First-principles data

Bi2OS2 [P4/nmm, tetragonal] by r2SCAN with spin-orbit coupling => Eg (r2SCAN+SOC) 0.53 eV